Calculated properties

CrRhPd6 (space group P4/mmm) | PBEsol (remark: doubtful) | density of states within about 0.4 eV of the Fermi energy: 1.468 states/eV per atom | highest spin moment of any atom: 2.619 Bohr magnetons
SrYMg2 (space group P4/mmm) | r²SCAN | reflectivity (450 nm): 52 % | reflectivity (550 nm): 45 % | reflectivity (633 nm): 51 % | reflectivity (650 nm): 53 %
Ag3AsSe4 (space group Pmn21) | HSE06 | theoretical E_gap: 0.92 eV
PrAlO3 (praseodymium aluminum oxide) (space group R-3c) | r²SCAN | percentage of the positive CTE contribution offset by negative-Grüneisen modes at 300 K (r2SCAN): 0.00 % | orientationally averaged coefficient of linear thermal expansion α_L at 300 K from fully quasiharmonic r²SCAN calculations: 8.4 10⁻⁶/K | r2SCAN mismatch in average coefficient of linear thermal expansion over 300–1000 K against a target of 5 × 10⁻⁶/K: 4.72 10⁻⁶/K
Na2SrHgBr6 (sodium strontium mercury bromide) (space group R3) | r2SCAN+rVV10 | Hg 5d electron count per atom (filled states): 10 | occupied Hg 5d band center relative to the valence band maximum: -5.19 eV | Br 4p electron count per atom (filled states): 5.7 | occupied Br 4p band center relative to the valence band maximum: -1.05 eV
Rb4O8ICl3 (space group Imm2), ε_[010] = -2%, uniaxial | HSE06 | theoretical E_gap: 3.09 eV
SrCaZnBi2 (space group Cmc21) | r2SCAN+rVV10 | V_zz(Sr): 2.53 ×10²¹ V/m² | η of the EFG at Sr: 0.35 | absolute value of the nuclear quadrupole coupling constant of strontium: 18.7 MHz | highest NQR transition frequency for Sr: 3.08 MHz | V_zz(Ca): 1.00 ×10²¹ V/m² | η of the EFG at Ca: 0.05
In2S3 (indium sulfide) (space group P21/m) | r²SCAN | elastic stiffness C44: 11.4 GPa | elastic stiffness C55: 1.8 GPa | elastic stiffness C66: 16.4 GPa | elastic stiffness C15: 3.5 GPa | elastic stiffness C25: -2.2 GPa | elastic stiffness C35: 4.1 GPa